Calculated properties

compound, symmetry, theory, remark, result
tetragonal ZnHfCa, P4/nmm, r2SCAN, -, magnetic moment per formula unit 0.00 μB
Co2CuAl2, I4/mmm, rMS-RPBEl, another spin order may be lower, magnetic moment per formula unit 2.48 μB
tetragonal Al2La9SrN8, P4mm, r2SCAN, the magnetic order is undecided, net magnetic moment 1.03 μB/formula unit
tetragonal Ni3Pd3CoV, P-4m2, PW91, another spin order may be lower, total magnetic moment per formula unit 3.33 μB